Compound; Symmetry; Functional; Result
RhZnGa; Pmmm; r2SCAN; "EFG tensor eigenvalue V_zz for Rh -7.32 ×10²¹ V/m²; EFG asymmetry parameter η at the Rh site 0.27; EFG tensor eigenvalue V_zz for Zn 11.3 ×10²¹ V/m²; EFG asymmetry parameter η at the Zn site 0.57; Zn quadrupolar coupling magnitude 33.3 MHz; highest NQR transition frequency for Zn 9.46 MHz"
Y2NiPdC; P4/mmm, no. 123; r2SCAN; "EFG tensor eigenvalue V_zz for Y -15.9 ×10²¹ V/m²; EFG asymmetry parameter η at the Y site 0.01; EFG tensor eigenvalue V_zz for Ni -6.13 ×10²¹ V/m²; EFG asymmetry parameter η at the Ni site 0.00; Ni quadrupolar coupling magnitude 24.0 MHz; highest NQR transition frequency for Ni 12.0 MHz"
LiBaAlP2; C2/m, no. 12; r2SCAN; "EFG tensor eigenvalue V_zz for Li 0.037 ×10²¹ V/m²; EFG asymmetry parameter η at the Li site 0.25; Li quadrupolar coupling magnitude 0.036 MHz; highest NQR transition frequency for Li 0.018 MHz; EFG tensor eigenvalue V_zz for Ba -6.94 ×10²¹ V/m²; EFG asymmetry parameter η at the Ba site 0.77"
Sc4V2O9; P-3c1; r2SCAN+U; "EFG tensor eigenvalue V_zz for V 8.28 ×10²¹ V/m²; EFG asymmetry parameter η at the V site 0.02; V quadrupolar coupling magnitude 10.4 MHz; highest NQR transition frequency for V 2.23 MHz"
La2CuZn3Ge4; P-4m2, no. 115; r2SCAN; "EFG tensor eigenvalue V_zz for La 3.43 ×10²¹ V/m²; EFG asymmetry parameter η at the La site 0.54; La quadrupolar coupling magnitude 17.1 MHz; highest NQR transition frequency for La 3.55 MHz; EFG tensor eigenvalue V_zz for Cu -1.78 ×10²¹ V/m²; EFG asymmetry parameter η at the Cu site 0.00"
Ni2NbSb; P6_3/mmc, no. 194; r2SCAN; "EFG tensor eigenvalue V_zz for Ni -0.64 ×10²¹ V/m²; EFG asymmetry parameter η at the Ni site 0.00; Ni quadrupolar coupling magnitude 2.49 MHz; highest NQR transition frequency for Ni 1.25 MHz; EFG tensor eigenvalue V_zz for Nb -3.01 ×10²¹ V/m²; EFG asymmetry parameter η at the Nb site 0.00"
CuRe2O8; P-1; r2SCAN+U+rVV10; "EFG tensor eigenvalue V_zz for Cu -22.8 ×10²¹ V/m²; EFG asymmetry parameter η at the Cu site 0.03; Cu quadrupolar coupling magnitude 121 MHz; highest NQR transition frequency for Cu 60.6 MHz; EFG tensor eigenvalue V_zz for Re -3.57 ×10²¹ V/m²; EFG asymmetry parameter η at the Re site 0.79"
Ti10Sb6P; P-31m, no. 162; r2SCAN; "EFG tensor eigenvalue V_zz for Sb 11.5 ×10²¹ V/m²; EFG asymmetry parameter η at the Sb site 0.98; Sb quadrupolar coupling magnitude 151 MHz; highest NQR transition frequency for Sb 40.0 MHz; EFG tensor eigenvalue V_zz for P -0.81 ×10²¹ V/m²; EFG asymmetry parameter η at the P site 0.00"
Ca3Pd3Zn2; Cmcm; r2SCAN; "EFG tensor eigenvalue V_zz for Zn 2.36 ×10²¹ V/m²; EFG asymmetry parameter η at the Zn site 0.04; Zn quadrupolar coupling magnitude 6.97 MHz; highest NQR transition frequency for Zn 2.09 MHz"
ZnVO(SeO3)2; P21/c; r2SCAN+U; "EFG tensor eigenvalue V_zz for Zn 2.21 ×10²¹ V/m²; EFG asymmetry parameter η at the Zn site 0.61; Zn quadrupolar coupling magnitude 6.52 MHz; highest NQR transition frequency for Zn 1.84 MHz; EFG tensor eigenvalue V_zz for V 5.50 ×10²¹ V/m²; EFG asymmetry parameter η at the V site 0.46"
NaLiTl2Cl8; I-4; r2SCAN+rVV10; "EFG tensor eigenvalue V_zz for Na 0.53 ×10²¹ V/m²; EFG asymmetry parameter η at the Na site 0.00; Na quadrupolar coupling magnitude 1.32 MHz; highest NQR transition frequency for Na 0.661 MHz; EFG tensor eigenvalue V_zz for Li 0.076 ×10²¹ V/m²; EFG asymmetry parameter η at the Li site 0.00"
yttrium disilicate; Pnma, no. 62; r2SCAN; "EFG tensor eigenvalue V_zz for Y 4.59 ×10²¹ V/m²; EFG asymmetry parameter η at the Y site 0.70"
Mg2Ni3As; P63/mmc; r2SCAN; "EFG tensor eigenvalue V_zz for Mg -1.39 ×10²¹ V/m²; EFG asymmetry parameter η at the Mg site 0.00; Mg quadrupolar coupling magnitude 6.67 MHz; highest NQR transition frequency for Mg 2.00 MHz; EFG tensor eigenvalue V_zz for Ni 2.98 ×10²¹ V/m²; EFG asymmetry parameter η at the Ni site 0.77"
Cs2Li12Te7; P-3, no. 147; r2SCAN+rVV10; "EFG tensor eigenvalue V_zz for Cs -2.14 ×10²¹ V/m²; EFG asymmetry parameter η at the Cs site 0.00; Cs quadrupolar coupling magnitude 0.177 MHz; highest NQR transition frequency for Cs 0.038 MHz"
PdGeRuO6; P42nm; r2SCAN; "EFG tensor eigenvalue V_zz for Ge -3.00 ×10²¹ V/m²; EFG asymmetry parameter η at the Ge site 0.70; Ge quadrupolar coupling magnitude 14.2 MHz; highest NQR transition frequency for Ge 2.27 MHz; EFG tensor eigenvalue V_zz for Ru 15.1 ×10²¹ V/m²; EFG asymmetry parameter η at the Ru site 0.09"
Ba4PdZn3; Pmm2, no. 25; r2SCAN; "EFG tensor eigenvalue V_zz for Pd -6.26 ×10²¹ V/m²; EFG asymmetry parameter η at the Pd site 0.86; Pd quadrupolar coupling magnitude 99.8 MHz; highest NQR transition frequency for Pd 27.0 MHz"
NaCu2TaSe4; P-42m, no. 111; r2SCAN+rVV10; "EFG tensor eigenvalue V_zz for Na -1.04 ×10²¹ V/m²; EFG asymmetry parameter η at the Na site 0.00; Na quadrupolar coupling magnitude 2.63 MHz; highest NQR transition frequency for Na 1.31 MHz; EFG tensor eigenvalue V_zz for Cu -1.24 ×10²¹ V/m²; EFG asymmetry parameter η at the Cu site 0.76"
CuAlGeTe4; I-4, no. 82; r2SCAN+rVV10; "EFG tensor eigenvalue V_zz for Te 43.4 ×10²¹ V/m²; EFG asymmetry parameter η at the Te site 0.77"
Na2Cd2PoO6; C2/m, no. 12; r2SCAN; "EFG tensor eigenvalue V_zz for Na -0.56 ×10²¹ V/m²; EFG asymmetry parameter η at the Na site 0.63; Na quadrupolar coupling magnitude 1.40 MHz; highest NQR transition frequency for Na 0.744 MHz; EFG tensor eigenvalue V_zz for Cd 8.24 ×10²¹ V/m²; EFG asymmetry parameter η at the Cd site 0.23"
Cs5Rb2Au5; C2/m, no. 12; r2SCAN; "EFG tensor eigenvalue V_zz for Rb -1.42 ×10²¹ V/m²; EFG asymmetry parameter η at the Rb site 0.96; Rb quadrupolar coupling magnitude 4.60 MHz; highest NQR transition frequency for Rb 2.62 MHz"
Tl2MoI4Cl2; P-1, no. 2; r2SCAN+U+rVV10; "EFG tensor eigenvalue V_zz for Cl 9.83 ×10²¹ V/m²; EFG asymmetry parameter η at the Cl site 0.07; Cl quadrupolar coupling magnitude 19.4 MHz; highest NQR transition frequency for Cl 9.72 MHz"
Cs3Rh2H9; P63/mmc; r2SCAN; "EFG tensor eigenvalue V_zz for Rh -5.88 ×10²¹ V/m²; EFG asymmetry parameter η at the Rh site 0.00"
cobalt mercury selenocyanate; I-4, no. 82; r2SCAN; "EFG tensor eigenvalue V_zz for N -3.49 ×10²¹ V/m²; EFG asymmetry parameter η at the N site 0.46; N quadrupolar coupling magnitude 1.72 MHz; highest NQR transition frequency for N 1.49 MHz; EFG tensor eigenvalue V_zz for Se 52.3 ×10²¹ V/m²; EFG asymmetry parameter η at the Se site 0.65"
CaAgRhF6; P4_2nm, no. 102; r2SCAN; "EFG tensor eigenvalue V_zz for Ag -2.45 ×10²¹ V/m²; EFG asymmetry parameter η at the Ag site 0.82; EFG tensor eigenvalue V_zz for Ca 1.61 ×10²¹ V/m²; EFG asymmetry parameter η at the Ca site 0.13; Ca quadrupolar coupling magnitude 1.59 MHz; highest NQR transition frequency for Ca 0.340 MHz"
BaMgAg2; Pmmn, no. 59; r2SCAN; "EFG tensor eigenvalue V_zz for Ba -5.25 ×10²¹ V/m²; EFG asymmetry parameter η at the Ba site 0.30; Ba quadrupolar coupling magnitude 30.0 MHz; highest NQR transition frequency for Ba 15.2 MHz; EFG tensor eigenvalue V_zz for Mg 1.76 ×10²¹ V/m²; EFG asymmetry parameter η at the Mg site 0.37"
PbBOF3; P2_1/c, no. 14; r2SCAN+rVV10; "EFG tensor eigenvalue V_zz for O 8.73 ×10²¹ V/m²; EFG asymmetry parameter η at the O site 0.87; O quadrupolar coupling magnitude 5.40 MHz; highest NQR transition frequency for O 1.46 MHz"
Zr2Ni2Ga; Immm, no. 71; r2SCAN; "EFG tensor eigenvalue V_zz for Zr -0.69 ×10²¹ V/m²; EFG asymmetry parameter η at the Zr site 0.95; Zr quadrupolar coupling magnitude 2.93 MHz; highest NQR transition frequency for Zr 0.783 MHz; EFG tensor eigenvalue V_zz for Ni -3.51 ×10²¹ V/m²; EFG asymmetry parameter η at the Ni site 0.69"
BaAu4Si2; Cmmm; r2SCAN; "EFG tensor eigenvalue V_zz for Ba -2.84 ×10²¹ V/m²; EFG asymmetry parameter η at the Ba site 0.64; Ba quadrupolar coupling magnitude 16.2 MHz; highest NQR transition frequency for Ba 8.64 MHz; EFG tensor eigenvalue V_zz for Si 2.60 ×10²¹ V/m²; EFG asymmetry parameter η at the Si site 0.12"
SrAu6In4; P-6, no. 174; r2SCAN; "EFG tensor eigenvalue V_zz for Sr 0.89 ×10²¹ V/m²; EFG asymmetry parameter η at the Sr site 0.00; Sr quadrupolar coupling magnitude 6.53 MHz; highest NQR transition frequency for Sr 1.09 MHz"
PdCu2; C2/m, no. 12; r2SCAN; "EFG tensor eigenvalue V_zz for Pd 2.12 ×10²¹ V/m²; EFG asymmetry parameter η at the Pd site 0.22; Pd quadrupolar coupling magnitude 33.9 MHz; highest NQR transition frequency for Pd 10.1 MHz"
AgNO2; Imm2; r2SCAN+rVV10; "EFG tensor eigenvalue V_zz for Ag 12.9 ×10²¹ V/m²; EFG asymmetry parameter η at the Ag site 0.83; EFG tensor eigenvalue V_zz for N -9.46 ×10²¹ V/m²; EFG asymmetry parameter η at the N site 0.18; N quadrupolar coupling magnitude 4.67 MHz; highest NQR transition frequency for N 3.71 MHz"
PbMgNpO6; P-31c; r2SCAN; "EFG tensor eigenvalue V_zz for O 7.95 ×10²¹ V/m²; EFG asymmetry parameter η at the O site 0.51; O quadrupolar coupling magnitude 4.92 MHz; highest NQR transition frequency for O 1.41 MHz"